cubic GaN (100) on a stannite Cu2CdGeTe4 (001) substrate was studied in r2SCAN+rVV10, where its work of separation per unit area equals 1.61 J/m2, its d_min (film–substrate) equals 1.86 Å and its interfacial dipole equals 0.28 eV.
Within r2SCAN+rVV10, orthorhombic FeP2 (101) on a monoclinic Al2O3 (100) substrate is found to have a work of separation per unit area of 0.56 J/m2, a d_min (film–substrate) of 2.63 Å and an interfacial dipole of 0.61 eV.
TaN (10-10) [P-6m2] on a β′-TaRu (101) substrate, lattice match 3 was studied in r2SCAN+rVV10, where its work of separation per unit area equals 3.20 J/m2, its d_min (film–substrate) equals 2.03 Å and its work function of the film minus that of the substrate equals 0.831 eV.
Within r2SCAN+rVV10, P42/mnm IrO2(110) on Fm-3m Al(100) is found to have a work of separation per unit area of 3.73 J/m2, a d_min (film–substrate) of 1.78 Å and a work function of the film minus that of the substrate of 1.67 eV.
antiperovskite K3OI (110) on an orthorhombic GeS (001) substrate was studied in r2SCAN+rVV10, where its work of separation per unit area equals 0.256 J/m2, its d_min (film–substrate) equals 3.29 Å and its interfacial dipole equals -2.06 eV.
Within r2SCAN+rVV10, hexagonal Sr (10-11) on a monoclinic Li3TaO4 (010) substrate (remark: this method failed a lab check: work of separation) is found to have a work of separation per unit area of 0.453 J/m2.
Within r2SCAN+rVV10, an Au (001)/RhSi (001) stack is found to have an interface separation energy of 2.39 J/m2, an interfacial work of adhesion (bounded above by 2γ of the metal) of 2.39 J/m2, a wetting angle θ of 45 deg and an interlayer distance at the interface of 1.98 Å.
a Cu (001)/CdF2 (110) stack was studied in r2SCAN+rVV10 (remark: this method failed a lab check: a work of adhesion's change between two substrates), where its interface separation energy equals 1.12 J/m2, its interfacial work of adhesion (bounded above by 2γ of the metal) equals 1.12 J/m2 and its wetting angle θ equals 116 deg.
Within r2SCAN+rVV10, tetragonal WSi2 (001) on a cubic BaSnO3 (100) substrate (remark: this method failed a lab check: work of separation) is found to have a work of separation per unit area of 2.42 J/m2.
Within r2SCAN+rVV10, P-3m1 Ba3MgNb2O9(11-20) on F-43m GaAs(110) is found to have a work of separation per unit area of 0.953 J/m2, a d_min (film–substrate) of 1.95 Å and an interfacial dipole of -1.55 eV.
Within r2SCAN+rVV10, cubic YP (100) on a stannite Cu2CdSnTe4 (001) substrate (remark: this method failed a lab check: work of separation) is found to have a work of separation per unit area of 0.695 J/m2.
Within r2SCAN+rVV10, a Tl (0001)/corundum-type Ga2O3 (01−12) stack (remark: this method failed a lab check: a work of adhesion's change between two substrates) is found to have an interface separation energy of 0.670 J/m2, an interfacial work of adhesion (bounded above by 2γ of the metal) of 0.668 J/m2 and a wetting angle θ of 64.9 deg.
P-62m TaN(10-11) on Fd-3m YIr2(100) was studied in r2SCAN+rVV10, where its work of separation per unit area equals 3.75 J/m2, its d_min (film–substrate) equals 2.18 Å and its work function of the film minus that of the substrate equals 0.26 eV.
hexagonal Ho (10-10) on a hexagonal WC (11-20) substrate, lattice match 4 was studied in r2SCAN+rVV10, where its work of separation per unit area equals 3.72 J/m2, its d_min (film–substrate) equals 2.18 Å and its work function of the film minus that of the substrate equals -1.32 eV.
Within r2SCAN+rVV10, rhombohedral SrSn2As2 (0001) on a cubic TiN (100) substrate, lattice match 2 is found to have a work of separation per unit area of 0.606 J/m2, a d_min (film–substrate) of 2.96 Å and a work function of the film minus that of the substrate of 1.02 eV.
Within r2SCAN+rVV10, trigonal Si3N4 (10-10) on a cubic ZnSe (110) substrate is found to have a work of separation per unit area of 1.27 J/m2, a d_min (film–substrate) of 2.00 Å and an interfacial dipole of -0.609 eV.
Pnnm FeSe2(010) on I4/mmm Li2CN2(101) was studied in r2SCAN+rVV10, where its work of separation per unit area equals 0.52 J/m2, its d_min (film–substrate) equals 2.39 Å and its interfacial dipole equals 1.64 eV.
Within r2SCAN+rVV10, a Li (110)/W2C (111) stack is found to have an interface separation energy of 2.53 J/m2, an interfacial work of adhesion (bounded above by 2γ of the metal) of 1.10 J/m2, a wetting angle θ of 0 deg and an interlayer distance at the interface of 1.45 Å.
rock-salt ThSe (100) on a cubic CdS (100) substrate was studied in r2SCAN+rVV10 (remark: this method failed a lab check: work of separation), where its work of separation per unit area equals 1.21 J/m2.
Within r2SCAN+rVV10, cubic VN (100) on a cubic CoAl (110) substrate is found to have a work of separation per unit area of 2.15 J/m2, a d_min (film–substrate) of 1.93 Å and a work function of the film minus that of the substrate of -1.26 eV.
Within r2SCAN+rVV10, 6H SiC (0001)B on a rhombohedral RbNdO2 (0001) substrate is found to have a work of separation per unit area of 0.47 J/m2, a d_min (film–substrate) of 3.06 Å and an interfacial dipole of 2.69 eV.
hexagonal TaSi2 (0001) on a tetragonal BaSrTi2O6 (110) [perovskite (100)] substrate was studied in r2SCAN+rVV10 (remark: this method failed a lab check: work of separation), where its work of separation per unit area equals 1.97 J/m2.
Pm-3n Nb3Au(100) on Pnma Ni2Si(100) was studied in r2SCAN+rVV10, where its work of separation per unit area equals 4.45 J/m2, its d_min (film–substrate) equals 2.49 Å and its work function of the film minus that of the substrate equals -0.805 eV.
Within r2SCAN+rVV10, Ni(111) on La2O3(0001) (A-type sesquioxide structure) (remark: this method failed a lab check: a work of adhesion's change between two substrates) is found to have an interface separation energy of 1.38 J/m2, an interfacial work of adhesion (bounded above by 2γ of the metal) of 1.38 J/m2 and a wetting angle θ of 116 deg.
tetragonal ZnGeP2 (100) on a pyroxene-type BiGaO3 (001) substrate was studied in r2SCAN+rVV10, where its work of separation per unit area equals 0.925 J/m2, its d_min (film–substrate) equals 1.60 Å and its interfacial dipole equals -0.00379 eV.
orthorhombic Ti3B4 (001) on a fcc Cu (111) substrate was studied in r2SCAN+rVV10, where its work of separation per unit area equals 3.17 J/m2, its d_min (film–substrate) equals 2.43 Å and its work function of the film minus that of the substrate equals -1.12 eV.
Within r2SCAN+rVV10, P63/mmc Zr(0001) on P42/ncm AuBr(001) (remark: this method failed a lab check: work of separation) is found to have a work of separation per unit area of 3.70 J/m2.
hexagonal NbAu2 (11-20) on a cubic PbS (100) substrate was studied in r2SCAN+rVV10 (remark: this method failed a lab check: work of separation), where its work of separation per unit area equals 1.74 J/m2.
tetragonal WSi2 (001) on a pyroxene-type BiGaO3 (100) substrate was studied in r2SCAN+rVV10 (remark: this method failed a lab check: work of separation), where its work of separation per unit area equals 2.38 J/m2.
body-centered tetragonal In (001) on an A15 Cr3Si (100) substrate was studied in r2SCAN+rVV10, where its work of separation per unit area equals 2.46 J/m2, its d_min (film–substrate) equals 2.70 Å and its work function of the film minus that of the substrate equals -0.0771 eV.
orthorhombic PbCl2 (100) on an orthorhombic Ca3SiO (100) substrate was studied in r2SCAN+rVV10, where its work of separation per unit area equals 1.08 J/m2 and its d_min (film–substrate) equals 2.68 Å.
Within r2SCAN+rVV10, TiSi2 (010) [Cmcm] on a monoclinic As2Te3 (201) substrate (remark: this method failed a lab check: work of separation) is found to have a work of separation per unit area of 1.55 J/m2.